Formula & Symmetry & Case & Method & Remark & Result \\
\hline
triclinic ordered In$_{0.5}$Ga$_{1.5}$O$_{3}$ & No. 2 & point defect Si$_\text{Ga}$, 2i site, fractional coordinates 0.11, 0.17, 0.71, growth regime where this defect forms most readily & r2SCAN with HSE06 band edges & further charges may be stable & formation energy with Fermi level in mid gap -1.15 eV \\
Pd2Ag5Au4 & P2/m & - & DFT-r2SCAN & - & field gradient Vzz (Pd) -0.77 ×10²¹ V/m²; quadrupole coupling size (Pd) 12.3 MHz; highest NQR line (Pd) 3.60 MHz \\
Cu$_{2}$CdSiS$_{4}$(010) deposited on KrF$_{2}$(101) & - & - & r2SCAN+rVV10 & - & work of separation 1.82 J/m²; shortest distance across 1.77 Å; interface dipole -1.63 eV \\
Ca3Sc2Bi4 & C2/m & - & r2SCAN+rVV10 & - & colour CIELAB (L*) 71; colour CIELAB (a*) 1; colour CIELAB (b*) 3; colour CIELAB (C*) 3 \\
orthorhombic Y$_{3}$GeSe$_{2}$ & No. 71 & - & DFT-r2SCAN & - & phonon-limited resistivity at 300 K along the best direction in r2SCAN, with any correction for spin-orbit coupling 17.91 μΩ cm \\
Ni$_{3}$Sn$_{4}$(100) deposited on AsS$_{2}$(100) & - & - & r2SCAN+rVV10 & - & shortest distance across 2.13 Å \\
trigonal In$_{2}$Al$_{4}$O$_{9}$ & No. 165 & - & DFT-r2SCAN & - & energy of formation -2.74 eV/atom \\
cubic Lu$_{2}$CdSe$_{4}$ & No. 227 & - & r2SCAN+rVV10 & - & mean phonon frequency (Lu) 100 cm-1; mean phonon frequency (Cd) 101 cm-1; mean phonon frequency (Se) 146 cm-1 \\
triclinic Ba$_{4}$Pd$_{3}$O$_{9}$ & No. 1 & - & DFT-r2SCAN & - & volume 15.6 Å³/atom \\
rhombohedral MgAuF$_{6}$ & No. 148 & - & DFT-r2SCAN & - & elastic constant (C15) -3.2 GPa \\
cubic RuGe & No. 221 & - & vdW-DF3-opt1 & - & density of states within about 0.4 eV of the Fermi level 0.244 states/eV per atom \\
tetragonal In$_{2}$SnSe & No. 122 & - & r2SCAN+rVV10 & - & permittivity at 633 nm (ε1) 10; permittivity at 633 nm (ε2) 13 \\
rhombohedral ordered In$_{0.8}$Al$_{0.2}$Sb & No. 160 & - & DFT-r2SCAN & - & lowest optical phonon at the zone centre (negative if imaginary) 26.98 cm⁻¹; mean lattice thermal conductivity at 300 K 12.03 W/(m K); lattice thermal conductivity across the c axis at 300 K 13.63 W/(m K); mean lattice thermal conductivity at 300 K with a single isotope of each element 12.11 W/(m K) \\
MgZn2Se3 & I-4m2 & -1% biaxial strain in the (001) plane & DFT-PBEsol & without LO-TO splitting & top optical phonon 326 cm-1 \\
Ba2YGeSe5 & Cmc21 & - & r2SCAN+rVV10 & - & calculated band gap 0.00 eV \\
orthorhombic calcium iridate & No. 63 & - & PBEsol+SOC & - & density of states within about 0.4 eV of the Fermi level 0.491 states/eV per atom; largest spin moment on one atom 0.030 μB \\
Ba3Zr2PbO9 & P-3m1 & -1.5% biaxial strain in the (0001) plane & DFT-r2SCAN & - & lowest optical phonon at the zone centre (negative if imaginary) 76.03 cm⁻¹; mean electronic relative permittivity 4.603; long-wavelength refractive index (mean over directions) 2.146; birefringence (extraordinary less ordinary index) 0.017 \\
triclinic C$_{11}$H$_{15}$ClN$_{2}$O$_{3}$S & No. 2 & - & r2SCAN+rVV10 & - & nearest neighbours (C–Cl) 1.82 Å \\
orthorhombic BaRh$_{2}$Sn$_{3}$ & No. 63 & - & DFT-r2SCAN & - & states at the Fermi level per eV per atom of its element (Ba 5d) 0.35; states at the Fermi level per eV per atom of its element (Rh 4d) 0.43; states at the Fermi level per eV per atom of its element (Sn 5s) 0.038; states at the Fermi level per eV per atom of its element (Sn 5p) 0.27 \\
rhombohedral BaNi$_{2}$Ge & No. 166 & - & DFT-r2SCAN & - & mean Bader charge (Ba) 1.18 e; mean Bader charge (Ni) -0.37 e; mean Bader charge (Ge) -0.43 e \\
monoclinic Cs$_{2}$GeB$_{4}$S$_{9}$ & No. 5 & - & r2SCAN+rVV10 shifted to the HSE06 gap & - & refractive index at 589 nm (at 4° from c) 2.08; refractive index at 589 nm (along b) 2.14; refractive index at 589 nm (nearly perpendicular to the bc plane) 2.20 \\
tetragonal ZnCr$_{5}$S$_{8}$ & No. 119 & T = 600 K & DFT-r2SCAN & - & median free path (heat carriers) 49 nm; median speed (heat carriers) 3.2 km/s; median lifetime (heat carriers) 13 ps \\
TaN(11-20) (P-62m) deposited on cubic CuI(100) & - & - & r2SCAN+rVV10 & - & shortest distance across 1.87 Å \\
cubic perovskite BaFeO$_{3}$ & - & under 3 GPa pressure & DFT-r2SCAN & - & density of states within about 0.2 eV of the Fermi level 0.128 states/eV per atom; spin polarisation near the Fermi level 64.64 %; largest spin moment on one atom 3.380 μB \\